DFT results

lanthanum hexaboride in Pm-3m, #221 was studied in r2SCAN, where its mean Bader charge on lanthanum atoms equals 1.76 e and its mean Bader charge on boron atoms equals -0.29 e.

Within r2SCAN, Co2TiSc in P4/mmm, #123 is found to have a nearest-neighbour bond length d(Ti–Co) of 2.57 Å and a nearest-neighbour bond length d(Sc–Co) of 2.74 Å.

Np2Y3O10 in C2/m, #12 was studied in r2SCAN, where its magnetic moment per atom equals 0.2 Bohr magnetons per atom.

Al3PdIr2 in P4/mmm, #123 was studied in r2SCAN, where its imaginary part of the interband dielectric function at 0.5 eV equals 41, its imaginary part of the interband dielectric function at 0.75 eV equals 27, its imaginary part of the interband dielectric function at 1 eV equals 23, its imaginary part of the interband dielectric function at 1.25 eV equals 25, its imaginary part of the interband dielectric function at 1.5 eV equals 22 and its imaginary part of the interband dielectric function at 2 eV equals 10.